Computed values

crystal, space group, system, method, remark, result, experiment
alpha-La2W2O9, -, -, LDA, doubtful: it includes the strain energy of another functional's geometry, formation energy from the elements -3.15 eV per atom, "formation enthalpy -3707 kJ/mol, or -2.955 eV/atom"
SrBiBS4, P21/m, -, HSE, -, computed band gap 2.42 eV, -
Ti4InGeC2, P-6m2, -, r²SCAN, -, 450 nm reflectance 44 %; 550 nm reflectance 51 %; 633 nm reflectance 50 %; 650 nm reflectance 51 %, -
MgSnF6, R-3, at a temperature of 600 K, r²SCAN, -, "lattice thermal conductivity along the a axis within a single 100 nm grain 2.5 W/m-K; single-grain lattice thermal conductivity κ_l (b axis, 100 nm grain) 2.5 W/m-K; lattice thermal conductivity along the c axis within a single 100 nm grain 3.2 W/m-K", -
TlZnBO3, P-1, -, r²SCAN, -, bulk modulus K 19 GPa, -
BiSbF8, P21/m, positive charge carriers (holes), HSE06 with spin–orbit coupling, -, thermoelectric power (TEP) at room temperature with doping of 1e+18 per cubic centimetre 701 μV/K; thermoelectric power (TEP) at room temperature with doping of 1e+19 per cubic centimetre 503 μV/K; thermoelectric power (TEP) at room temperature with doping of 1e+20 per cubic centimetre 307 μV/K; thermoelectric power (TEP) at room temperature with doping of 1e+21 per cubic centimetre 122 μV/K, -
SrS3 (100), Aea2, slab thickness = 16.9 Å, HISS, -, conduction band minimum below the vacuum level 2.72 eV, -
Ba3Al10TiO20, C2/m, at a temperature of 600 K, r²SCAN, -, κ_L 2.7 W/m-K; isotopically pure lattice thermal conductivity 2.7 W/m-K; lattice contribution to the thermal conductivity with 100 nm grains 2.2 W/m-K; phononic thermal diffusivity 0.89 mm²/s; heat capacity at constant volume (C_v) 2.99 MJ/(m³ K); heat-capacity-weighted anharmonic linewidth (% of frequency) 3.6, -